First-principles data

Task: estimate the r²SCAN+rVV10 result for rhombohedral Sb2Te3 (0001)/orthorhombic PbO (100).
Answer: work of separation 0.330 J/m2, shortest nearest-neighbour distance across the interface 3.85 angstrom and interfacial dipole 0.252 eV

Task: estimate the r²SCAN+rVV10 result for hexagonal TiB2 (10-12)/fcc Cu (111), fit 2.
Answer: work of separation 3.42 J/m2, shortest nearest-neighbour distance across the interface 2.07 angstrom and junction contact potential -1.54 eV

Task: estimate the r²SCAN+rVV10 result for cubic Sr3SnO (110)/monoclinic CuAl (11-2).
Answer: work of separation 1.23 J/m2, shortest nearest-neighbour distance across the interface 2.68 angstrom and junction contact potential -2.47 eV

Q: What does r²SCAN+rVV10 give for P63/mmc Re(0001) on Fd-3m Gd2Ti2O7(110) (remark: this method failed a lab check: work of separation)?
A: The work of separation is 1.10 J/m2.

Q: What does r²SCAN+rVV10 give for Pm-3m BaZrO3(100) on Ia-3 Sc2O3(100)?
A: The work of separation is 2.08 J/m2, the shortest nearest-neighbour distance across the interface is 1.97 angstrom and the interfacial dipole is 0.636 eV.

Q: What does r²SCAN+rVV10 give for monoclinic ZnSiO3 (110)/cubic AlP (110)?
A: The work of separation is 1.01 J/m2, the shortest nearest-neighbour distance across the interface is 1.65 angstrom and the interfacial dipole is 0.48 eV.

Q: What does r²SCAN+rVV10 give for TiO2 (112) (I41/amd)/orthorhombic SrCaSn (001)?
A: The work of separation is 1.31 J/m2, the shortest nearest-neighbour distance across the interface is 2.23 angstrom and the interfacial dipole is 2.22 eV.

Q: What does r²SCAN+rVV10 give for hexagonal NbSi2 (0001)/hexagonal MoTe2 (0001) (remark: this method failed a lab check: work of separation)?
A: The work of separation is 0.77 J/m2.

Task: estimate the r²SCAN+rVV10 result for trigonal PtSe2 (0001)/hexagonal Ta3AlC2 (0001).
Answer: work of separation 2.39 J/m2, shortest nearest-neighbour distance across the interface 2.53 angstrom and junction contact potential -0.0889 eV

Q: What does r²SCAN+rVV10 give for tetragonal TiAl (001)/cubic TiC (100)?
A: The work of separation is 4.10 J/m2, the shortest nearest-neighbour distance across the interface is 2.11 angstrom and the junction contact potential is 0.0146 eV.

Q: What does r²SCAN+rVV10 give for F-43m NbFeSb(110) on Fd-3m Y2Ti2O7(110)?
A: The work of separation is 1.22 J/m2, the shortest nearest-neighbour distance across the interface is 1.97 angstrom and the interfacial dipole is 1.02 eV.

Task: estimate the r²SCAN+rVV10 result for bct In (110)/tetragonal Nb5Si3 (100), fit 2.
Answer: work of separation 2.67 J/m2, shortest nearest-neighbour distance across the interface 2.72 angstrom and junction contact potential 0.0776 eV

Task: estimate the r²SCAN+rVV10 result for Tl(0001) on Si-ended W5Si3(110) (W5Si3 structure).
Answer: work of separation 1.15 J/m2, Wad (capped at 2γ_metal) 0.94 J/m2, equilibrium contact angle 0 ° and film–substrate separation 2.15 angstrom

Q: What does r²SCAN+rVV10 give for cubic HfB12 (111)/hexagonal BeO (10-10) (remark: this method failed a lab check: work of separation)?
A: The work of separation is 1.59 J/m2.

Task: estimate the r²SCAN+rVV10 result for cementite-type Cr3C (001)/orthorhombic CaAg (010).
Answer: work of separation 2.25 J/m2, shortest nearest-neighbour distance across the interface 2.45 angstrom and junction contact potential 1.88 eV

Q: What does r²SCAN+rVV10 give for hexagonal LiO (10-10)/B1 LiF (100)?
A: The work of separation is 0.358 J/m2, the shortest nearest-neighbour distance across the interface is 1.93 angstrom and the interfacial dipole is -0.0472 eV.

Task: estimate the r²SCAN+rVV10 result for Pnma Ir2Si(001) on P212121 GeF2(100) (remark: this method failed a lab check: work of separation).
Answer: work of separation 1.34 J/m2

Q: What does r²SCAN+rVV10 give for 3C-Ag (110)/rutile-type IrO2 (110), fit 2?
A: The work of separation is 1.74 J/m2, the shortest nearest-neighbour distance across the interface is 2.30 angstrom and the junction contact potential is -1.82 eV.

Task: estimate the r²SCAN+rVV10 result for rhombohedral Ni3C (11-23)/tetragonal Ta2Ni (211).
Answer: work of separation 5.75 J/m2, shortest nearest-neighbour distance across the interface 2.04 angstrom and junction contact potential 0.826 eV

Q: What does r²SCAN+rVV10 give for P4/mmm MnGa(001) on P-3m1 Sm2O2S(0001), fit 2 (remark: this method failed a lab check: work of separation)?
A: The work of separation is 1.18 J/m2.

Task: estimate the r²SCAN+rVV10 result for Fm-3m CaF2(110) on Pmc21 AlGaN2(100) [wurtzite (11-20)], fit 2.
Answer: work of separation 1.51 J/m2, shortest nearest-neighbour distance across the interface 1.85 angstrom and interfacial dipole -2.71 eV

Task: estimate the r²SCAN+rVV10 result for Pd(111) on HfSiO4(100) (zircon structure) (remark: this method failed a lab check: a work of adhesion's change between two substrates).
Answer: work of separation 1.01 J/m2, Wad (capped at 2γ_metal) 1.01 J/m2 and equilibrium contact angle 118 °

Task: estimate the r²SCAN+rVV10 result for R-3m Y2C(0001) on I41/amd Mo2N(001).
Answer: work of separation 2.94 J/m2, shortest nearest-neighbour distance across the interface 2.51 angstrom and junction contact potential 0.33 eV

Q: What does r²SCAN+rVV10 give for cubic LaB6 (111)/fcc Cu (111)?
A: The work of separation is 2.18 J/m2, the shortest nearest-neighbour distance across the interface is 2.05 angstrom and the junction contact potential is -1.01 eV.